Calculated properties

r2SCAN, by a search for non-collinear orders predicts that MnHfN2 [P3m1] has a total magnetization from a noncollinear calculation of 0.00 μB per formula unit.

r2SCAN+U, by a search for non-collinear orders gives MnO(OH)·H2O [P1] a total magnetization from a noncollinear calculation of 0.00 μB per formula unit.